[r2SCAN+rVV10] Ba₅P₃O₁₂F (P6₃/m): net magnetic moment = 0.00 μB per formula unit
[HSE] Cu₈Co (I4/mmm) (remark: other calculations of this phase find no net moment): magnetic moment per formula unit = 1.94 μB
[r2SCAN+rVV10] Hg₂Mg₃Se₅ (Cmc2₁): total magnetic moment = 0.00 μB/formula unit
[r2SCAN+rVV10] La₂K₃Sb₃ (Cmcm): net moment = 0.00 μB/formula unit
[r2SCAN+U] MnO₂ (P3̄1m): magnetic moment = 0.00 μB per formula unit
[r²SCAN] Os₂ReNb (Cmcm): magnetic moment per formula unit = 0.00 μB
[r²SCAN] Cs3CrF6 (Fm-3m) (remark: another spin order may be lower): total magnetic moment per formula unit = 3.0 μB
[r²SCAN] NiFe₂Li₃O₆ (C2/m) (remark: another spin order may be lower): magnetic moment = 11.00 μB/formula unit
[r²SCAN] Co₁₅Mg₂Lu₂ (R3̄m): magnetic moment = 23.49 μB/formula unit
[HSE06+D3] Cd2GeS4 (I-42m): magnetic moment = 0.00 μB/formula unit
[r²SCAN] Al₄Fe₈Tb (I4/mmm) (remark: 4f moments left out): net moment per formula unit = 18.85 μB
[r2SCAN+rVV10] CuBrCl₅ (P1̄): magnetic moment per formula unit = 0.00 μB